Computed values

Formula; Symmetry; System; Theory; Remark; Result
SnBeTh; P6_3/mmc; -; r2SCAN meta-GGA; -; "mean Bader basin volume (Th) 25.8 Å³; mean Bader basin volume (Be) 6.9 Å³; mean Bader basin volume (Sn) 35.1 Å³"
InMn2AgTe4; I-42m; (001) in-plane biaxial strain of -0.75%; HSE06 hybrid DFT; -; "calculated smallest direct gap 2.079 eV; largest spin moment on one atom 4.602 μB; energy relative to the unstrained cell 0.440 meV/atom; mean in-plane stress, positive in tension -0.291 GPa"
Cu2RhSc6; Immm; -; r2SCAN meta-GGA; -; "permittivity at 633 nm (ε1) -2.5; permittivity at 633 nm (ε2) 21"
yttrium aluminum garnet (YAG); -; Al/Y site exchange, charge: 0; r2SCAN meta-GGA; -; energy to exchange two nearby atoms 3.63 eV
MoFr3F6; Fm-3m; -; r²SCAN+U; -; "energy above hull 0.0 meV/atom; density 6.12 g/cm³; formation energy with spin-orbit coupling -2.919 eV/atom"
SrNiPdP2; I-4m2; -; r2SCAN meta-GGA; -; "field gradient Vzz (Sr) -0.92 ×10²¹ V/m²; field gradient's asymmetry (Sr) 0.00; quadrupole coupling size (Sr) 6.79 MHz; highest NQR line (Sr) 1.13 MHz; field gradient Vzz (Ni) 1.24 ×10²¹ V/m²; field gradient's asymmetry (Ni) 0.00"
TaIn3O7; P-1; -; r2SCAN meta-GGA; -; distance to the next valence band 0.03 eV
Sn2As2STe4; P-3m1; using the Sn2Sb2STe4 cell parameters; rVV10; -; lowest optical phonon at the zone centre (negative if imaginary) -75.35 cm⁻¹
monoclinic nickel diphosphide; -; at T = 300 K; r2SCAN meta-GGA; -; "median speed (heat carriers along the worst direction) 2.5 km/s; median lifetime (heat carriers along the worst direction) 79 ps"
PdSc6P2S3; C2/m; -; r2SCAN meta-GGA; -; "electrons per atom (filled shells, S 3p) 4.8; band centre from the Fermi level (filled shells, S 3p) -5.20 eV"
Ag6PdCa2; C2/m; -; r2SCAN meta-GGA; -; "electrons per atom (filled shells, Pd 4d) 9.7; band centre from the Fermi level (filled shells, Pd 4d) -2.81 eV; electrons per atom (filled shells, Ag 4d) 9.9; band centre from the Fermi level (filled shells, Ag 4d) -4.87 eV"
TaPdTe5; Cmcm; -; r²SCAN+rVV10; -; "mean Bader basin volume (Pd) 18.2 Å³; mean Bader basin volume (Ta) 14.7 Å³; mean Bader basin volume (Te) 32.8 Å³"
MgMoO4·H2O; P-1; hydrogen vacancy defect (VH), on the 2i (0.42, 0.91, 0.81) site; r²SCAN with HSE06 band edges; -; "transition level above valence band (+2/+1) 0.66 eV; transition level below conduction band (+2/+1) 5.04 eV; transition level above valence band (+1/0) 1.75 eV; transition level below conduction band (+1/0) 3.94 eV; transition level above valence band (0/-1) 2.28 eV; transition level below conduction band (0/-1) 3.41 eV"
silver tantalate; R-3c; fluorine substitutional on oxygen (FO), reservoirs: phases into which the host would decompose; r²SCAN with HSE06 band edges; further charges may be stable; "formation energy with Fermi level at valence band top (charge +1) -1.20 eV; formation energy with Fermi level at valence band top (charge 0) 2.17 eV"
ordered Hf0.75Zr0.25C; Pm-3m; -; MS-PBEl; -; formation energy -0.98 eV/atom
CrFeKF6; C2/c; -; r²SCAN+U shifted to the HSE06 gap; -; "refractive index at 589 nm (nearly perpendicular to the ab plane) 1.46; refractive index at 589 nm (at 3° from a) 1.48; refractive index at 589 nm (along b) 1.48"